- Th2Fe9Si (space group P3m1, no. 156), (10-11) surface plane: r2SCAN surface energy per unit area 1.91 J/m^2
- GdNi3AlB (space group P6/mmm, no. 191), (10-10) surface plane: r2SCAN surface energy per unit area 1.84 J/m^2
- filled skutterudite LaOs4Sb12, (110) surface plane: r²SCAN+rVV10 surface energy per unit area 1.36 J/m^2
- rock-salt vanadium monohydride (space group Fm-3m, no. 225), (331) surface plane: r2SCAN surface energy per unit area 2.07 J/m^2
- SrV2O6 (strontium metavanadate) (space group Pnma, no. 62), (001) surface plane, O-terminated, with O and VO beneath: r2SCAN surface energy per unit area 0.54 J/m^2
- Sc2HfP3 (space group C2/m, no. 12), (10-1) surface plane, Sc2HfP3-terminated, with Sc2HfP3 beneath: r2SCAN surface energy per unit area 0.84 J/m^2
- Sc4NiCu2Ga (space group R-3m, no. 166), (11-20) surface plane, 4.5 Å film: PET-OMat-S (machine-learned potential) surface energy per unit area 1.11 J/m^2
- delafossite LaCuO2 (space group R-3m, no. 166), (02-21) surface plane, terminated by a half layer of La, with O beneath: r2SCAN surface energy per unit area 0.89 J/m^2